ordered Mg0.5Zn0.5O (No. 122), holes / HSE06+SOC / Seebeck coefficient at 300 K and a carrier concentration of 1e+18 cm⁻³ 716 uV/K / Seebeck coefficient at 300 K and a carrier concentration of 1e+19 cm⁻³ 518 uV/K / Seebeck coefficient at 300 K and a carrier concentration of 1e+20 cm⁻³ 327 uV/K / Seebeck coefficient at 300 K and a carrier concentration of 1e+21 cm⁻³ 160 uV/K